Simulation summary

## NbNi₈ [I4/mmm, #139]
r2SCAN results
energy above the convex hull: 29 meV atom⁻¹
atomisation energy per atom: 4.95 eV/atom
density of states at the Fermi energy: 1.09 per eV per atom
Sommerfeld constant without mass enhancement: 23.04 mJ/(mol K²)
volumetric mass density: 9.29 g/cm3

## RbLaCdTe₃ [Cmcm, #63]
r2SCAN+rVV10, harmonic, at constant volume results
constant-volume heat capacity at 298 K (r2SCAN, harmonic approximation): 147.0 J/(mol K)

## TiAlSe₃ [Pnma, #62]
PBEsol+DMFT results
γ: 27.615 mJ/(mol K²)

## CaPd₃Au [Imma, #74]
r2SCAN results
energy above the convex hull: 52 meV atom⁻¹
atomisation energy per atom: 4.03 eV/atom
density of states at the Fermi energy: 0.44 per eV per atom
Sommerfeld constant without mass enhancement: 5.15 mJ/(mol K²)
volumetric mass density: 9.89 g/cm3
E_form (SOC): -0.463 eV/atom

## CaNi₃CuB [P6/mmm, #191]
PBEsol+DMFT results
γ: 4.728 mJ/(mol K²)

## Ca₂Pd₂Zn [Immm, #71]
r2SCAN results
energy above the convex hull: 0.0 meV atom⁻¹
atomisation energy per atom: 3.47 eV/atom
density of states at the Fermi energy: 0.40 per eV per atom
Sommerfeld constant without mass enhancement: 4.75 mJ/(mol K²)
volumetric mass density: 5.61 g/cm3

## Cu₃Au₈Al₂ [C2/m, #12]
r2SCAN results
energy above the convex hull: 59 meV atom⁻¹
atomisation energy per atom: 3.68 eV/atom
density of states at the Fermi energy: 0.33 per eV per atom
Sommerfeld constant without mass enhancement: 10.1 mJ/(mol K²)
volumetric mass density: 13.9 g/cm3
E_form (SOC): -0.133 eV/atom

## TiPtCu₂Zn [P2₁/m, #11]
r2SCAN results
energy above the convex hull: 84 meV atom⁻¹
atomisation energy per atom: 4.31 eV/atom
density of states at the Fermi energy: 0.39 per eV per atom
Sommerfeld constant without mass enhancement: 4.60 mJ/(mol K²)
volumetric mass density: 10.66 g/cm3
E_form (SOC): -0.383 eV/atom

## Cs₂PdI₆ [Fm3̄m, #225]
r2SCAN+rVV10 results
phonon entropy at 50 K: 128.7 J/(mol K)
phonon entropy at 100 K: 252.0 J/(mol K)
phonon entropy at 200 K: 396.9 J/(mol K)
phonon entropy at 298 K: 484.2 J/(mol K)
phonon entropy at 600 K: 639.9 J/(mol K)
phonon entropy at 1000 K: 754.2 J/(mol K)

## VPd2Pt4 [C2/m]
r2SCAN results
energy above the convex hull: 56 meV atom⁻¹
atomisation energy per atom: 5.36 eV/atom
density of states at the Fermi energy: 0.91 per eV per atom
Sommerfeld constant without mass enhancement: 14.98 mJ/(mol K²)
volumetric mass density: 16.68 g/cm3
E_form (SOC): -0.267 eV/atom

## RhCo2 [Fd-3m]
PBEsol+DMFT results
γ: 31.77 mJ/(mol K²)

## Mg2InSbN4 [Pmn21]
r2SCAN results
constant-volume heat capacity at 50 K: 20.0 J/(mol K)
constant-volume heat capacity at 100 K: 53.6 J/(mol K)
constant-volume heat capacity at 200 K: 111.2 J/(mol K)
constant-volume heat capacity at 298 K: 145.6 J/(mol K)
constant-volume heat capacity at 600 K: 182.4 J/(mol K)
constant-volume heat capacity at 1000 K: 192.8 J/(mol K)

## Ca₃Zn₂Ga [P3̄m1, #164]
r2SCAN results
energy above the convex hull: 34 meV atom⁻¹
atomisation energy per atom: 2.33 eV/atom
density of states at the Fermi energy: 0.55 per eV per atom
Sommerfeld constant without mass enhancement: 7.80 mJ/(mol K²)
volumetric mass density: 3.65 g/cm3

## In₄Te₃ [Pnnm, #58]
r2SCAN+rVV10 results
phonon entropy at 50 K: 79.1 J/(mol K)
phonon entropy at 100 K: 168.0 J/(mol K)
phonon entropy at 200 K: 278.6 J/(mol K)
phonon entropy at 298 K: 346.5 J/(mol K)
phonon entropy at 600 K: 466.9 J/(mol K)
phonon entropy at 1000 K: 555.8 J/(mol K)

## TaV₂C₂ [R3̄m, #166], -0.8% biaxial strain in the (11-20) plane
PBEsol+DMFT results
γ: 7.295 mJ/(mol K²)

## Nb₅W₄Fe [P4/mmm, #123]
r2SCAN results
energy above the convex hull: 47 meV atom⁻¹
atomisation energy per atom: 6.88 eV/atom
density of states at the Fermi energy: 0.59 per eV per atom
Sommerfeld constant without mass enhancement: 13.8 mJ/(mol K²)
volumetric mass density: 12.67 g/cm3
E_form (SOC): 0.002 eV/atom

## CaCu₁₂ [I4/mmm, #139]
r2SCAN results
energy above the convex hull: 27 meV atom⁻¹
atomisation energy per atom: 3.78 eV/atom
density of states at the Fermi energy: 0.31 per eV per atom
Sommerfeld constant without mass enhancement: 9.4 mJ/(mol K²)
volumetric mass density: 7.90 g/cm3

## LaMnN2 [Pmmn]
r2SCAN results
phonon entropy at 50 K: 5.2 J/(mol K)
phonon entropy at 100 K: 22.0 J/(mol K)
phonon entropy at 200 K: 59.2 J/(mol K)
phonon entropy at 298 K: 89.2 J/(mol K)
phonon entropy at 600 K: 152.0 J/(mol K)
phonon entropy at 1000 K: 201.2 J/(mol K)

## Ba₂Pd₂Sn [Immm, #71]
r2SCAN results
energy above the convex hull: 56 meV atom⁻¹
atomisation energy per atom: 3.81 eV/atom
density of states at the Fermi energy: 0.55 per eV per atom
Sommerfeld constant without mass enhancement: 6.45 mJ/(mol K²)
volumetric mass density: 7.15 g/cm3
E_form (SOC): -0.703 eV/atom

## MgZnSe₂ [R3m, #160]
r2SCAN+rVV10 results
phonon entropy at 50 K: 18.0 J/(mol K)
phonon entropy at 100 K: 49.6 J/(mol K)
phonon entropy at 200 K: 101.2 J/(mol K)
phonon entropy at 298 K: 137.2 J/(mol K)
phonon entropy at 600 K: 204.0 J/(mol K)
phonon entropy at 1000 K: 254.4 J/(mol K)

## Al₃NP₂ [Imm2, #44]
r2SCAN results
frequency of the lowest Γ-point optical mode (negative values denote imaginary frequencies): 160.1 cm⁻¹
average linear thermal expansion coefficient at room temperature: 4.133 ppm/°C
overall Grueneisen parameter (T = 300 K): 0.737
C_p at room temperature: 114.96 J/(mol K)
S(298.15 K): 102.42 J/(mol K)

## Ti4Pd [I4/mmm]
r2SCAN results
energy above the convex hull: 39 meV atom⁻¹
atomisation energy per atom: 4.80 eV/atom
density of states at the Fermi energy: 0.87 per eV per atom
Sommerfeld constant without mass enhancement: 10.25 mJ/(mol K²)
volumetric mass density: 5.98 g/cm3

## Sc₃RuRh₂Ga₃ [P6̄2m, #189]
r2SCAN results
energy above the convex hull: 41 meV atom⁻¹
atomisation energy per atom: 5.01 eV/atom
density of states at the Fermi energy: 0.77 per eV per atom
Sommerfeld constant without mass enhancement: 16.38 mJ/(mol K²)
volumetric mass density: 7.28 g/cm3

## NiIn₂ [Fm3̄m, #225]
PBEsol+DMFT results
γ: 3.489 mJ/(mol K²)

## TaNi₂Te₂ [Pnma, #62]
PBEsol+DMFT at 600 K with a fixed double counting results
magnetic-ion character at the poorer band edge in DMFT, set to 0 if gapless or if a wide band determines the gap: 0.00 %
electronic heat capacity coefficient by DMFT: 6.65 mJ/(mol K²)

## Sr₃Ca₂Ag₄ [C2/m, #12]
r2SCAN results
energy above the convex hull: 69 meV atom⁻¹
atomisation energy per atom: 2.54 eV/atom
density of states at the Fermi energy: 0.66 per eV per atom
Sommerfeld constant without mass enhancement: 13.95 mJ/(mol K²)
volumetric mass density: 4.42 g/cm3

## RuMn [P4/mmm, #123]
PBEsol+DMFT results
γ: 21.22 mJ/(mol K²)

## Ba3Ni(CN)3 [P63/m]
r2SCAN results
energy above the convex hull: 0.0 meV atom⁻¹
atomisation energy per atom: 5.46 eV/atom
density of states at the Fermi energy: 0.20 per eV per atom
Sommerfeld constant without mass enhancement: 4.7 mJ/(mol K²)
volumetric mass density: 4.29 g/cm3

## KNiF₂Cl₂ [P4/mmm, #123]
PBEsol+DMFT results
γ: 29.184 mJ/(mol K²)

## amorphous Si61Al27B12 oxynitride with 14% N
r2SCAN+rVV10 results
remark: a learned potential made the glass
vibrational contribution to the entropy at room temperature: 1.61 k_B per atom
phonon zero-point energy: 105 meV atom⁻¹

## La₅O₂NS₄ [C2/m, #12]
r2SCAN results
constant-volume heat capacity at 50 K: 70 J/(mol K)
constant-volume heat capacity at 100 K: 161 J/(mol K)
constant-volume heat capacity at 200 K: 242 J/(mol K)
constant-volume heat capacity at 298 K: 270 J/(mol K)
constant-volume heat capacity at 600 K: 292 J/(mol K)
constant-volume heat capacity at 1000 K: 296 J/(mol K)

## Ta3Mo [P21/m]
PBEsol+DMFT results
γ: 8.952 mJ/(mol K²)